First-principles data

DFT-PBEsol predicts that a neutral Na-on-Al antisite in NaAlSi (P4/nmm) (24-atom cell, from the pure elements) has a ΔE_f of 1.53 eV.
DFT-PBEsol predicts that a neutral P vacancy in LaFe4P12 (Im-3) (34-atom cell, from the pure elements) has a ΔE_f of 3.39 eV.
DFT-PBE predicts that the neutral Si vacancy (V_Si) (4-fold site) in NiCoSi₄ (R-3m) (24-atom cell, from the pure elements) (remark: doubtful: it includes the strain energy of another functional's geometry) has a ΔE_f of 1.80 eV.
vdW-DF2 gives the neutral Se vacancy (V_Se) (site 1 of 3) in WNbSSe₃ (P3m1) (24-atom cell, from the pure elements) (remark: doubtful: it includes the strain energy of another functional's geometry) a ΔE_f of 1.46 eV.